Q: What does PBE give for Sc4ZrSi5 (Cmcm)?
A: The unit-cell volume (Z = 4) is 722.4 Å³.

Q: What does rigid-ion Morse (force field) give for Zr2SnSiO8 (I-4m2)?
A: The unit-cell volume (24 atoms) is 292.4 Å³.